* LaP [Cmcm]: PBE net magnetic moment 0.00 μB per formula unit
* La5Fe3In2 [I213]: r2SCAN net magnetic moment 0.00 μB per formula unit
* sodium gallium telluride (NaGaTe2) [Pna2_1, No. 33]: r2SCAN+rVV10 net magnetic moment 0.00 μB per formula unit
* rhombohedral GaSbTe [R$\bar{3}$m, #166]: HSE06+D3 net magnetic moment 0.00 μB per formula unit
* tetragonal B$_{16}$As$_{8}$P$_{7}$N [I$\bar{4}$, #82]: r2SCANh net magnetic moment 0.00 μB per formula unit
* tetragonal Ir$_{2}$MnHf [P4/mmm, #123]: r2SCAN net magnetic moment 0.00 μB per formula unit
* trigonal AlBiCsF$_{7}$ [P3, #143]: r2SCAN net magnetic moment 0.00 μB per formula unit
* RuCo [R-3m]: WC (remark: not the ground state; doubtful) net magnetic moment 0.46 μB per formula unit
* tetragonal Sn$_{3}$Ti$_{4}$CaO$_{12}$ [P4mm, #99]: r2SCAN net magnetic moment 0.00 μB per formula unit
* orthorhombic MnO$_{3}$H$_{3}$ [P2$_{1}$2$_{1}$2$_{1}$, #19]: r2SCAN+U+rVV10 net magnetic moment 4.00 μB per formula unit
* GdOF [P4/nmm]: PBEsol (remark: other calculations of this phase find no net moment) net magnetic moment 7.00 μB per formula unit
* monoclinic V$_{3}$Se$_{4}$ [C2/m, #12]: LDA (remark: other calculations of this phase find no net moment) net magnetic moment 1.99 μB per formula unit
* orthorhombic TaZrCrC$_{3}$ [Imm2, #44]: r2SCAN (remark: another spin order may be lower) net magnetic moment 2.40 μB per formula unit
* tetragonal GaMnNi$_{2}$ [I4/mmm, #139]: r2SCAN net magnetic moment 4.73 μB per formula unit
* triclinic WTi$_{7}$O$_{16}$ [P1, #1]: HSE06 (remark: another spin order may be lower) net magnetic moment 2.00 μB per formula unit
* KUVO6 [P21/c]: r2SCAN net magnetic moment 0.00 μB per formula unit
* PaO2F [Cmcm]: r2SCAN+rVV10 net magnetic moment 0.00 μB per formula unit
* PbIn15O24 [P-1]: HSE06 net magnetic moment 0.00 μB per formula unit
* monoclinic Co$_{2}$P$_{2}$O$_{7}$ [C2/m, #12]: mTASK (remark: other calculations of this phase find no net moment) net magnetic moment 6.00 μB per formula unit
* monoclinic Ir$_{2}$CaSrO$_{6}$ [C2/m, #12]: optB86b-vdW (remark: another spin order may be lower) net magnetic moment 0.70 μB per formula unit
* Sc2SeI2 [P-3m1]: r2SCAN net magnetic moment 0.00 μB per formula unit
* Ni12In2AlGa intermetallic [I4/mmm, No. 139]: r2SCAN (remark: another spin order may be lower) net magnetic moment 3.43 μB per formula unit
* ScHf2Ni9 [R-3m]: r2SCAN (remark: the magnetic order is undecided) net magnetic moment 0.38 μB per formula unit
* YRuIn5 [P4/mmm]: r2SCAN net magnetic moment 0.00 μB per formula unit